Simulation summary

Formula, Symmetry, Method, Energy offset ΔE to the next same-spin valence band [eV]
Mg2 Mn1 N3, "Cmc2_1, no. 36", r2SCAN meta-GGA, 0.47
Br4 Co1 K1 Rb1, "P2_1/m, no. 11", r2SCAN+U+rVV10, 0.00